DFT results

## CuFe5O8 (space group F-43m), at 600 K
r2SCAN+U results
lattice thermal conductivity: 4.2 W/(m K)
isotopically pure lattice thermal conductivity: 4.2 W/(m K)
lattice thermal conductivity in 100 nm grains: 2.9 W/(m K)
lattice thermal diffusivity: 1.1 mm²/s
isochoric heat capacity: 3.62 MJ/(m³ K)
heat capacity weighted anharmonic linewidth percent of frequency: 5.1

## GaZr2 (space group P6_3/mmc, #194)
GGA-PBEsol results
density of states within about 0.2 eV of the Fermi level: 0.940 states/eV per atom
Drude plasma energy (mean over directions): 4.152 eV
Drude plasma energy (in the basal plane): 3.454 eV
Drude plasma energy (along c): 5.277 eV
resistivity times mean free path, ρλ (mean over directions): 11.02 10⁻¹⁶ Ω m²
resistivity times mean free path, ρλ (in the basal plane): 15.37 10⁻¹⁶ Ω m²

## Nb2Ru3Ta3 (space group Cmmm, #65)
PET-OMat-S (machine-learned potential) results
shear modulus (Hill average): 82.95 GPa
Young's modulus (Hill average): 221.5 GPa
Poisson's ratio (Hill average): 0.335
longitudinal speed of sound in a polycrystal: 5.075 km/s
transverse speed of sound in a polycrystal: 2.527 km/s
elastic Debye temperature: 331.7 K

## AgPt5 (space group C2/m, #12)
r²SCAN results
energy of formation: 0.0 eV per atom

## GaAs/Zn0.8125Mg0.1875S0.4375Se0.5625 on GaAs(110)
HSE06 + SOC results
remark: this method failed a lab check: barrier for electrons
electron barrier from the first layer into the second: 0.066 eV

## BaFGeIn (space group P4/nmm, #129)
r2SCAN + SOC results
remark: The undoped crystal's own electrons and holes change the coefficient by 10 μV/K or more up to 10²⁰ per cm³ at 300 K, up to 10²¹ at 600 K and up to 10²¹ at 900 K, and the second set's often at heavier doping and lower temperature too. Those values, of which some even have their sign reversed, hang on the overlap, and on giving electrons and holes the same relaxation time. r2SCAN can close a real gap. HSE06 gives these bands no gap
undoped conductivity over relaxation time (300 K): 97 ×10¹⁸ per Ω m s
undoped conductivity over relaxation time (600 K): 110 ×10¹⁸ per Ω m s
undoped conductivity over relaxation time (900 K): 110 ×10¹⁸ per Ω m s

## Sr5Al2Sb6 (space group Pbam)
r2SCAN+rVV10 results
mean Bader basin volume (Sr): 20.6 Å³
mean Bader basin volume (Al): 12.7 Å³
mean Bader basin volume (Sb): 49.1 Å³

## AgMg2O6W (space group P1, #1)
r2SCAN shifted to the HSE06 gap results
refractive index at long wavelengths: 2.47
electronic permittivity: 6.08
refractive index at 589 nm: 1.77
birefringence at long wavelengths: 0.396
birefringence at 589 nm: 0.567
onset of direct absorption at 1 per μm: 1.39 eV

## MgZnO2 (space group P63mc), neutral Mg vacancy, 32-atom cell
r²SCAN results
theoretical widest gap near the Fermi level: 1.906 eV
theoretical gap between filled and empty levels: 0.072 eV
experimental value: Mg0.5Zn0.5O (alloy): band gap 4.5 eV (film, metastable solid solution)

## Mg4TiZn5 (space group P4/mmm, #123)
r²SCAN results
shear modulus: 31.6 GPa
Young's modulus: 81.8 GPa
Poisson ratio: 0.29
density: 4.66 g/cm³
hydrostatic bulk modulus: 66.1 GPa
universal anisotropy index: 4.4

## black phosphorus (P)
DFT-LDA results
lowest optical phonon at the zone centre (negative if imaginary): 91.13 cm⁻¹

## Pd6SbSc (space group P4/mmm, #123), As incorporated on the Sb sublattice (As_Sb), 1 in 4
PET-OMAD-S (machine-learned potential) results
substitution energy: 1.0 eV

## β-gallium oxide (space group C2/m, #12), Li incorporated on the Ga sublattice adjacent to S incorporated on the O sublattice (Li_Ga–S_O)
PBE0 results
remark: Li_Ga–S_O(+4) has rearranged away from the named sites
transition level above valence band (+4/+2): 2.67 eV

## Bi4O11V2 (space group Cm, #8)
r²SCAN results
elastic constant (C44): 21.2 GPa
elastic constant (C55): 41.2 GPa
elastic constant (C66): 47.1 GPa
elastic constant (C15): 13.0 GPa
elastic constant (C25): 3.4 GPa
elastic constant (C35): 24.5 GPa

## Ac2NpSe6Tl3 (space group C2/m, #12)
r2SCAN+rVV10 results
sizes of spin moments (with spin-orbit coupling, Np): 3.58 μB

## MnRh5V4 (space group P4/mmm, #123)
r²SCAN results
magnetisation: 0.003 T
spin polarisation at Fermi level: 2 %

## Lu2TiO5 (space group Pnma), at 300 K
r²SCAN results
cubic forces at classical thermal displacements percent of harmonic: 14
four phonon percent of heat carrying phonons scattering: 3
tunnelling percent of conductivity: 8

## Pd4Sn12Y (space group Im-3, #204)
r²SCAN results
mean Bader basin volume (Y): 20.4 Å³
mean Bader basin volume (Pd): 21.5 Å³
mean Bader basin volume (Sn): 26.0 Å³

## Pt2Rh6Ta (space group C2/m, #12)
r²SCAN results
volume: 14 Å³ per atom

## non-crystalline 38.9Al2O3-54.2ZrO2-6.9TiO2 (mol%)
r2SCAN+rVV10 results
remark: a learned potential made the glass
density: 4.24 g/cm³

## BiVO4(010) (Pbcn)/GaF3(01-12) (R-3c) heterostructure
r2SCAN+rVV10 with HSE06 band edges results
valence offset (film less substrate): 2.85 eV
conduction offset (film less substrate): -1.37 eV

## C18H20N6O10 (space group C2, #5)
r2SCAN+rVV10 results
elastic constant (C11): 49.4 GPa
elastic constant (C12): 14.1 GPa
elastic constant (C13): 18.1 GPa
elastic constant (C22): 28.6 GPa
elastic constant (C23): 12.7 GPa
elastic constant (C33): 21.4 GPa

## CGa2Mn6(101) surface (space group P4/mmm, #123), top layer a half layer of Mn, then MnGa
r²SCAN results
tensile surface stress averaged over directions: 1.0 N/m

## Tb2PtAl6Si4 (space group R-3m)
r²SCAN results
shear modulus: 54.6 GPa
Young's modulus: 137 GPa
Poisson ratio: 0.25
density: 5.16 g/cm³
hydrostatic bulk modulus: 92.9 GPa
universal anisotropy index: 0.24